Formula  Symmetry  Method  Result
CsRbLi₂TiSe₄  P2, No. 3  DFT-r2SCAN  cell volume V 269.0 Å³; number of atoms in the cell 9
Cu2InAlO4  Imm2  DFT-PBE  unit cell volume (32 atoms) 391.3 Å³
Tl4IBr3  Im-3m  r2SCAN+rVV10  unit-cell volume (16 atoms) 517.3 Å³
europium copper cobalt phosphide EuCuCoP₂  I4̄m2, No. 119  MACE-MPA-0 (machine-learned potential)  unit cell volume (10 atoms) 153.8 Å³